| Crystal | Space group | Functional | Result |
|---|---|---|---|
| monoclinic ZrTiSe2S2 | P2/m, no. 10 | DFT (LDA) | cell volume V (6 atoms) 123.0 Å³ |
| hexagonal YRh2Zn3 | P6/mmm, no. 191 | DFT-r2SCAN | cell volume V (Z = 1) 99.18 Å³ |
| cubic Rb2NaZnF6 | Fm-3m, no. 225 | DFT-r2SCAN | cell volume V (Z = 4) 595.4 Å³; volume per atom 14.89 Å³ |
| In3AlSb4 | Amm2 | PET-OMAD-S (machine-learned potential) | cell volume V (16 atoms) 529.4 Å³ |